Calculated properties

Formula, Space group, Case, Theory, E_form [eV]
Pd5Au2Cu, I4/mmm, "Va_{Cu}^×, supercell size: 32 atoms, reference: pure elements", DFT-r2SCAN, 1.16